{"compound": "NaFeGe2O6 pyroxene", "system": "at 300 K", "method": "r²SCAN+U", "κ_L along a [W m-1 K-1]": 3.0, "phonon thermal conductivity along b [W m-1 K-1]": 3.1, "c-axis phonon thermal conductivity k_ph [W m-1 K-1]": 4.4}
{"compound": "Ca2YAg2Al7", "space_group": "#166", "method": "r²SCAN", "ε_1 at 633 nm": -0.87, "optical dielectric constant (imaginary part, 633 nm)": 24}
{"compound": "RhPt6Ag", "space_group": "P4/mmm", "method": "r²SCAN", "computed E_g^SOC [eV]": 0.00}
{"compound": "FrPH2", "space_group": "#59", "method": "r²SCAN+rVV10", "principal component of the electric field gradient at the francium site [×10²¹ V/m²]": -5.13, "EFG asymmetry parameter η at the Fr site": 0.06, "principal component of the electric field gradient at the phosphorus site [×10²¹ V/m²]": -12.4, "EFG asymmetry parameter η at the P site": 0.80, "principal component of the electric field gradient at the hydrogen site [×10²¹ V/m²]": 1.77, "EFG asymmetry parameter η at the H site": 0.17}
{"compound": "Nb5SnGe2", "space_group": "#140", "method": "r²SCAN", "shortest Ge–Ge distance [Å]": 2.64, "nearest-neighbour bond length d(Nb–Ge) [Å]": 2.65, "nearest-neighbour bond length d(Nb–Sn) [Å]": 2.86}
{"compound": "TmNpO4", "space_group": "#166", "method": "r²SCAN", "electron effective mass [m_0]": 7.90}
{"compound": "L12 Fe3Ga", "system": "(110) slab, FeGa termination above 2 Fe", "method": "r²SCAN", "E_vac − E_F [eV]": 4.21}
{"compound": "Ti4Co2Ge5", "space_group": "#72", "method": "r²SCAN", "magnetisation μ_0M [T]": 0.094, "Fermi-level spin polarization [%]": 8}
{"compound": "silica(101) [P41212]/cubic silicon(111) stack", "method": "r²SCAN+rVV10", "work of separation per unit area [J/m2]": 2.54, "shortest interfacial contact distance [Å]": 1.65, "interface dipole [eV]": 2.44}
{"compound": "TeSe3O8", "space_group": "#40", "system": "-3% uniaxial strain along [010]", "method": "SCAN+rVV10", "volume [Å^3/atom]": 14.5}
{"compound": "BaAlAu2Ga", "space_group": "#119", "method": "PBEsol", "E_f [eV/atom]": -0.60}
{"compound": "CsTlRhCl6", "space_group": "#149", "method": "r²SCAN+rVV10", "electron eff. mass (ab plane) [m_0]": 23}
{"compound": "ordered Rb0.5Na0.5PuI4", "space_group": "#10", "method": "r²SCAN+U", "magnetisation μ_0M [T]": 0.21}
{"compound": "amorphous Si67Zr24B9 oxynitride with 16% N", "method": "r²SCAN+rVV10", "remark": "a learned potential made the glass", "phonon heat capacity C_v(100 K) in the harmonic approximation [J/(g K)]": 0.222, "phonon heat capacity C_v(150 K) in the harmonic approximation [J/(g K)]": 0.350, "phonon heat capacity C_v(200 K) in the harmonic approximation [J/(g K)]": 0.456, "phonon heat capacity C_v(250 K) in the harmonic approximation [J/(g K)]": 0.545, "phonon heat capacity C_v(300 K) in the harmonic approximation [J/(g K)]": 0.618, "phonon heat capacity C_v(400 K) in the harmonic approximation [J/(g K)]": 0.728}
{"compound": "CdAlCl4", "space_group": "P-1", "system": "holes", "method": "HSE06 with spin–orbit coupling", "remark": "The holes are so heavy that they may hop rather than move in bands, which the calculation assumes", "max. power factor/τ (T = 300 K) [×10¹⁰ W/(m K² s)]": 10, "max. power factor/τ (T = 600 K) [×10¹⁰ W/(m K² s)]": 11, "max. power factor/τ (T = 900 K) [×10¹⁰ W/(m K² s)]": 11}
{"compound": "MoPt6In", "space_group": "P4/mmm", "method": "r²SCAN", "Curie temperature (Tc) [K]": 192, "magnetic ordering temperature in the mean-field approximation [K]": 323, "Weiss temperature [K]": 323, "magnon energy bandwidth [meV]": 210}
{"compound": "MoFeB", "space_group": "Pnma", "method": "r²SCAN", "computed bandgap [eV]": 0.00}
{"compound": "B-type Sc2O3", "space_group": "C2/m", "system": "interstitial Li", "method": "r²SCAN with HSE06 band edges", "remark": "further charges may be stable", "unpaired-spin count for q = +1": 0.00, "unpaired-spin count for q = 0": 1}
{"compound": "Na6MnTe4", "space_group": "P63mc", "system": "(11-20) surface, ending in Na (out of NaTe) over Te (out of NaTe) and Na", "method": "r²SCAN+rVV10", "average surface stress (f_xx + f_yy)/2 (positive in tension) [N/m]": 0.0}
{"compound": "AgSn2Sb3", "space_group": "#9", "method": "r²SCAN+rVV10", "volume [Å^3/atom]": 33.6}
{"compound": "AgCu2AsSe4", "space_group": "Pmn21", "system": "on the lattice of AgCu2AsS4", "method": "r²SCAN", "D(E) averaged from about 0.4 eV below to about 0.4 eV above E_F [states/eV per atom]": 0.570}
{"compound": "In4NP2As", "space_group": "#25", "method": "SG4", "D(E) averaged from about 0.4 eV below to about 0.4 eV above E_F [states/eV per atom]": 0.046}
{"compound": "La3Pd2Si3", "space_group": "Cmcm", "method": "r²SCAN", "reflectivity (450 nm) [%]": 42, "reflectivity (550 nm) [%]": 43, "reflectivity (633 nm) [%]": 45, "reflectivity (650 nm) [%]": 45}
{"compound": "NaTlCoCl4", "space_group": "#11", "method": "r²SCAN+U+rVV10", "m_e* (DOS) [m_0]": 14, "CB effective density of states at 300 K [cm^-3]": 1.3e+21, "energy separation to the next conduction band of the same spin [eV]": 0.00, "effective mass (holes) [m_0]": 2.9, "DOS effective mass m*_DOS (holes) [m_0]": 4.2, "effective density of states for holes at T = 300 K [cm^-3]": 2.1e+20}